formula	space group	functional	result
orthorhombic ReOsAl₃Si	Amm2	DFT-r2SCAN	magnetic moment 0.00 μB per formula unit
monoclinic MgTi₂N₃	C2/m	DFT-PBEsol	net magnetic moment 0.00 μB per formula unit
cubic BaFe₆O₁₀	F23	r²SCAN+U	magnetic moment 0.00 μB per formula unit
orthorhombic BeAlB₂	Cmcm	DFT (LDA)	magnetic moment 0.00 μB/formula unit
tetragonal TiNbGe	P4/nmm	DFT-r2SCAN	total spin moment 0.00 μB/formula unit
Sr3ZnON2	P4/mmm	r²SCAN+rVV10	total spin moment 0.00 μB/formula unit
BSe	R3m	r²SCAN+rVV10	total spin moment per formula unit 0.00 μB
monoclinic Ca₂MgPtO₆	P2₁/c	DFT-r2SCAN	magnetic moment 2.0 μB per formula unit
orthorhombic Th₆O₃N₃Te₈	Amm2	r²SCAN+rVV10	net magnetic moment per f.u. 0.00 Bohr magnetons
trigonal HgTe	P3₂21	r²SCAN+rVV10	magnetic moment per formula unit 0.00 μB
orthorhombic TaNb₂Au	Cmmm	DFT-r2SCAN	total spin moment 0.00 μB per formula unit
Nb4GaB	P4/mcc	DFT-PBEsol	total spin moment per formula unit 0.00 μB